Computed values

## monoclinic O3V2, neutral O vacancy (Vac_O), site 8f at 0.15 0.4 0.76, O-rich
r²SCAN+U results
defect formation enthalpy ΔHf: 6.06 eV

## monoclinic As2CoO7Zn (P2_1/c, #14)
r²SCAN+U results
highest spin moment in any atom-centred sphere: 2.57 μB
energy of the most stable non-altermagnetic spin configuration with respect to the most stable altermagnetic one: -0.3 meV per magnetic atom

## monoclinic U3F12·H2O (Cm, #8)
r²SCAN+U results
spontaneous magnetization: 0.29 T

## tetragonal Fe2RhV (P4/mmm, #123)
r2SCAN meta-GGA results
unscreened plasma frequency: 4.76 eV
root-mean-square Fermi velocity: 3.91 ×10⁵ m/s
λ × ρ0: 9.50 ×10⁻¹⁶ Ω m²
minimum plasma frequency: 4.73 eV
maximum Drude plasma frequency: 4.77 eV
ρλ along the most favorable axis: 9.06 ×10⁻¹⁶ Ω m²

## cubic CrN(100) on monoclinic Al2O3(100)
r²SCAN+rVV10 with HSE06 band edges results
hole barrier from the film into the substrate: 3.51 eV
electron barrier from the substrate into the film: -1.51 eV

## triclinic F24Fe3Pb8 (P-1, #2)
r²SCAN+U results
stiffness coefficient c44: 19.7 GPa
stiffness coefficient c55: 33.0 GPa
stiffness coefficient c66: 36.7 GPa
stiffness coefficient c14: 5.2 GPa
stiffness coefficient c15: 5.2 GPa
stiffness coefficient c16: 3.3 GPa

## orthorhombic GeLaSc (Pnma, #62)
r2SCAN meta-GGA results
calculated band gap: 0.00 eV

## monoclinic La2O6PdZn (P2_1/c, #14), conduction electrons
HSE06 + SOC results
largest ratio of power factor to scattering time at 300 K: 13 ×10¹⁰ W/(m K² s)
largest ratio of power factor to scattering time at 600 K: 34 ×10¹⁰ W/(m K² s)
largest ratio of power factor to scattering time at 900 K: 50 ×10¹⁰ W/(m K² s)

## Li2CdI4 (P-42m), +1.2% biaxial strain in the (001) plane
DFT (PBEsol) results
remark: without LO-TO splitting
highest optical phonon frequency at Γ: 311 cm⁻¹

## monoclinic BaBiPd2Sb (P2_1/m, #11)
r²SCAN+rVV10 results
Fermi-level density of states: 0.48 per eV per atom

## monoclinic MoSTe3Ti (Cm, #8)
PBEsol+DMFT results
largest persistent d-electron local moment in the paramagnet: 0.112 μB
largest unscreened (instantaneous) d-shell local moment: 1.786 μB

## InSb2O4Br (P4/mmm)
DFT-LDA results
lowest zone-center optical phonon frequency (negative if imaginary): 63.66 cm⁻¹